DFT results

compound & symmetry & functional & bulk over shear modulus & longitudinal sound speed [km/s] & transverse sound speed [km/s] & mean sound speed [km/s] & Debye temperature [K] & minimum lattice thermal conductivity [W/(m K)] \\
\hline
BaCuSi2P3 & P21/m & DFT (r2SCAN) & 1.55 & 4.51 & 2.66 & 2.95 & 314 & 0.70 \\